Ir3 Rb2 S6 (space group No. 12) by r2SCAN meta-GGA => convex hull distance ΔE$_{hull}$ 5 meV per atom, cohesive energy per atom 4.45 eV atom⁻¹, electronic DOS g(E$_F$) 0.60 per eV per atom, bare Sommerfeld coefficient 15.6 mJ/(mol K²), crystal density 6.23 g/cm³, formation energy E$_f$ calculated with spin–orbit coupling (SOC) -0.772 eV atom⁻¹
Co2Ni2Cu (space group P-3m1), (10-10) surface, 6.4 Å film by PBEsol+DMFT => electronic heat capacity coefficient 92.25 mJ/(mol K²)
As1 Se1 Tb1 (space group No. 62) by r2SCAN meta-GGA => convex hull distance ΔE$_{hull}$ 0.0 meV per atom, electronic DOS g(E$_F$) 0.005 per eV per atom, bare Sommerfeld coefficient 0.033 mJ/(mol K²), crystal density 7.69 g/cm³
amorphous Ge26Se69Te5 by r2SCAN+rVV10 (remark: a learned potential made the glass) => vibrational entropy at 300 K 4.91 k_B per atom, zero-point energy (ZPE) 27.9 meV per atom